compound & space group & theory & remark & result \\
\hline
CuLi$_3$S$_2$ & P3m1, #156 & DFT-r2SCAN & - & magnetization M 0.00 μ_B/atom \\
cubic antiperovskite OPbSr$_3$ & - & PBE+D3(BJ) & doubtful & longitudinal wave velocity of the polycrystalline aggregate 3.964 km s⁻¹; v$_t$ (polycrystal) 2.468 km s⁻¹; Debye temperature from elastic constants 269.1 K \\
Br$_2$F$_2$Ti & I4/mmm, #139 & r²SCAN+D4 & - & ΔH$_f$ -2.48 eV/atom \\
Bi$_2$Pd$_2$SSr$_3$ & R$\bar{3}$m, #166 & DFT-r2SCAN & - & spin polarization P of the electric current (P < 0 for minority spin) 0.0 %; lowest plasma frequency ω$_p$ along any direction 0.47 eV; largest principal plasma frequency 4.60 eV; ρλ product 26.0 10⁻¹⁶ Ω m²; ρ$_{0λ}$ along the optimal transport axis 17.8 10⁻¹⁶ Ω m²; ρλ along the worst axis 321.7 10⁻¹⁶ Ω m² \\
Br$_3$CsIn & Fm$\bar{3}$m, #225 & r²SCAN+rVV10 & - & theoretical Kane energy parameter of the lowest vertical band-to-band transition 2.76 eV \\
Mo$_3$O$_8$S$_6$Si$_4$ & P$\bar{6}$2m, #189 & r²SCAN+rVV10 & - & atomic volume 15.9 Å3/atom \\
βII-lithium manganese silicate & - & DFT-PBE & - & maximum on-site magnetic moment 3.93 μ_B; saturation magnetic polarisation J$_s$ 0.00 T; ferromagnetic stabilization energy relative to the lowest competing magnetic order -13 meV per magnetic atom \\
Ca$_2$P$_2$Zn & Cmc2$_1$, #36 & DFT-r2SCAN & - & crystallographic density D$_x$ 3.14 g/cm3; decomposition energy ΔE$_d$ (compound minus competing phases) -65 meV atom⁻¹; cohesive energy 3.64 eV/atom \\